Calculated properties

| compound | symmetry | method | result |
|---|---|---|---|
| Fe3Al2 | Fdd2 | r²SCAN | mass per unit volume 5.81 g/cm³; energy relative to competing phases 82 meV per atom; atomization energy per atom 4.39 eV/atom; electronic density of states at the Fermi level N(E_F) 0.48 per eV per atom |
| IrRu7 | Fm-3m | r²SCAN+SOC | electronic DOS in a window of about ±0.2 eV centered on the Fermi energy 0.955 states/eV per atom |
| chromium borate | R-3c | r²SCAN + spin-orbit coupling | spin magnetisation 0.81 T |
| MgCd2ZnO4 | Imma | HSE | atomic volume 11.3 Å3/atom |